DFT results

PET-OMAD-S (machine-learned potential) gives Mo3NbRu2 [Amm2, no. 38] a volume per atom of 15.1 A^3/atom.
HISS+SOC gives Ti2GaC [R3m] (+2% uniaxial strain along [1-100], other dimensions held) a calculated electronic band gap of 0.00 eV.
r²SCAN gives M'-LuTaO4 [P2/c] (at 600 K) a force from third-order IFCs as % of that from second-order IFCs at classical thermal displacements of 20, a 100 × τ_4ph⁻¹/τ_total⁻¹ for heat-carrying modes of 13 and a 100 × κC/(κP + κC) of 20.
r²SCAN gives Tc3Zr/a-Al2O3 (remark: a learned potential made the glass) a vacuum work function of the separated metal slab of 3.860 eV and a rigid work of separation of 2.585 J m-2.